According to r2SCAN meta-GGA, NpNi₂Si₂ [#139] has a position of the lowest plasmon resonance of 17.47 eV, a solar-weighted absorptance of an optically thick sample of 47 %, a T_lum (film thickness 10 nm) of 35 % and an average interband ε₂ between 800 and 2500 nm of 30.
According to DFT (PBEsol), the (100) surface of Zr2TiGa2 [P4/mbm] (3.5 Å film) has a mean density of states in a window of roughly ±0.2 eV centred on EF of 1.569 states/eV per atom, a spin polarization around the Fermi energy of 6.68 % and a maximum local spin moment of 0.628 Bohr magnetons.
At the r2SCAN+rVV10 level, MoTeSe [R3m] (at 600 K) shows a median free path of the heat carriers of 50 nm, a median speed of heat-carrying phonons of 2.5 km s⁻¹ and a median lifetime of heat-carrying phonons of 15 ps.
At the r2SCAN meta-GGA level, LaAuZn [#194] shows a La 5d projected DOS at the Fermi level (states/eV per La atom) of 1.03, a La 4f projected DOS at the Fermi level (states/eV per La atom) of 0.15, an Au 5d projected DOS at the Fermi level (states/eV per Au atom) of 0.053 and a Zn 3d projected DOS at the Fermi level (states/eV per Zn atom) of 0.005.
At the r2SCAN+rVV10 level, NaCa3Sb2H [Immm] shows a principal EFG component Vzz at the Na site of 0.25 ×10²¹ V/m², an EFG asymmetry (Na) of 0.97, an abs(CQ) for Na of 0.626 MHz, a highest pure quadrupole resonance frequency of sodium of 0.359 MHz, a principal EFG component Vzz at the Sb site of 2.76 ×10²¹ V/m² and an EFG asymmetry (Sb) of 0.16.
According to DFT (PBEsol), RbAgTe [#194] has a hole effective mass mh* harmonically averaged over directions of 0.111 mₑ, a Voigt–Reuss–Hill shear modulus of 15.67 GPa, an E_Hill of 39.37 GPa, a C11 of 73.33 GPa and a C12 of 32.79 GPa.
According to r2SCAN meta-GGA, Li2TiOS2 [P21/c] has a ⟨V_Bader⟩(Li) of 3.8 Å³, a ⟨V_Bader⟩(Ti) of 9.1 Å³, a ⟨V_Bader⟩(O) of 16.7 Å³ and a ⟨V_Bader⟩(S) of 34.0 Å³.
At the r2SCAN+U level, ScVF₆ [#225] shows a computed lowest direct bandgap of 1.88 eV.
At the HSE06+SOC level, positive charge carriers (holes) in Ruddlesden-Popper Ba₂ZrO₄ [#139] shows a thermoelectric power at 900 K and a carrier density of 1e+18 cm⁻³ of 834 uV/K, a thermoelectric power at 900 K and a carrier density of 1e+19 cm⁻³ of 636 uV/K, a thermoelectric power at 900 K and a carrier density of 1e+20 cm⁻³ of 438 uV/K and a thermoelectric power at 900 K and a carrier density of 1e+21 cm⁻³ of 242 uV/K.
At the r2SCAN+rVV10 level, C₁₀H₁₃CuN₃O₇ [#2] shows an occupation n_2p per C atom of 2.6, a carbon 2p band centre (filled states only, valence band top at zero) of -5.57 eV, an occupation n_2p per O atom of 4.9 and an oxygen 2p band centre (filled states only, valence band top at zero) of -4.00 eV.
According to r2SCAN meta-GGA, a-Si₀.₆₉Y₀.₂₆Al₀.₀₅O₀.₉₂₃N₀.₆₁₅ (remark: a learned potential made the glass) has a zero-frequency dielectric constant of 10.050.
At the HSE06 hybrid DFT level, CaLaRu2Sn2 [P4mm] (+1.5% biaxial strain in the (001) plane) shows a lowest ω_opt(Γ) (< 0 if imaginary) of 81.54 cm-1.
At the r2SCAN with HSE06 band edges level, F at the O position (F_{O}) in In₂Ti₂O₇ [#12] (on the 2c site with fractional coordinates (0, 0, 0.5)) (remark: further charges may be stable) shows a 0–0 transition energy for hole capture starting from charge state 0 of 3.89 eV, a reorganization energy for hole capture by the q = 0 defect of 0.85 eV, an average phonon energy for hole capture in charge state 0 of 82 meV, a lower limit of the Huang-Rhys parameter for hole capture at q = 0 of 10.4, a classical activation barrier to radiationless hole capture at a centre of charge 0 of 2.73 eV and an emission peak energy for radiative hole capture in charge state 0 of 3.04 eV.
At the WC level, Ni5Co2SiGe3 [P3m1] shows a computed band-gap energy of 0.00 eV.
According to PET-MAD-S 1.6 (machine-learned potential), In₆AlP₇ [#160] has a ΔHf of -0.41 eV atom⁻¹.
According to r2SCAN+SOC, positive charge carriers (holes) in monazite-type SrSeO₄ (remark: The holes are so heavy that they may hop rather than move in bands, which the calculation assumes) has a thermoelectric power at 900 K and a carrier density of 1e+18 cm⁻³ of 859 uV/K, a thermoelectric power at 900 K and a carrier density of 1e+19 cm⁻³ of 661 uV/K, a thermoelectric power at 900 K and a carrier density of 1e+20 cm⁻³ of 462 uV/K and a thermoelectric power at 900 K and a carrier density of 1e+21 cm⁻³ of 264 uV/K.
According to DFT-LDA, SrCo₃ [#166] (in the unit cell of SrCu₃) has a mean density of states in a window of roughly ±0.2 eV centred on EF of 1.246 states/eV per atom, an average vF of 2.619 10⁵ m/s, a spin polarization around the Fermi energy of -56.69 % and a maximum local spin moment of 1.463 Bohr magnetons.
At the r2SCAN meta-GGA level, Sr₂ScGaS₅ [#36] (at T = 600 K) shows a phononic part of the thermal conductivity of 1.3 W/m·K, a monoisotopic lattice thermal conductivity of 1.3 W/m·K, a polycrystalline lattice thermal conductivity (100 nm grain size) of 1.1 W/m·K, a lattice thermal diffusivity of 0.75 mm²/s, a volumetric heat capacity at constant volume of 1.77 MJ/(m³ K) and a heat-capacity-weighted anharmonic linewidth-to-frequency ratio in percent of 4.2.
At the r2SCAN meta-GGA level, NaFeVSe₃ [#11] shows a magnetization of 0.17 T and a spin polarisation P(EF) of -45 %.
At the r2SCAN+SOC level, V6Cr5Ni [Immm] shows a spin-only saturation magnetization μ₀M_s of 0.08 T.
According to HSE06 hybrid DFT, Cs₇Ni₄F₁₅ [#14] has a computed band-gap energy of 6.21 eV.
According to r2SCAN+rVV10, C₁₀H₁₂MnN₂O₆ [#15] has an average volume per atom of 8.2 Å³/atom.
At the r2SCAN meta-GGA level, Zn₄GeAs₂S₃ [#119] shows a ΔHf of -0.66 eV atom⁻¹.
At the r2SCAN+rVV10 level, La₄GeP₂ [#63] shows a ⟨V_Bader⟩(La) of 26.2 Å³, a ⟨V_Bader⟩(Ge) of 40.1 Å³ and a ⟨V_Bader⟩(P) of 32.3 Å³.